First-principles data

Q: What does r2SCAN give for BaNb₂O₅ [Pmma]?
A: The E_form is -2.98 eV per atom.

Task: estimate the SevenNet-0 (machine-learned potential) result for AgAu₃ [P-3m1].
Answer: E_form -0.02 eV per atom